First-principles data

crystal; symmetry; functional; largest coupling of a longitudinal thickness vibration [%]; largest longitudinal piezoelectric strain coefficient [pC/N]; largest longitudinal piezoelectric stress coefficient [C/m²]; largest transverse coefficient e31,f of a clamped film [C/m²]; largest longitudinal piezoelectric voltage coefficient [mV m/N]; largest harvesting figure e31,f²/ε [GPa]
LiAl3O4(OH)2; R3m; r²SCAN; 24.1; 24.9; 8.06; 1.70; 28.9; 10.3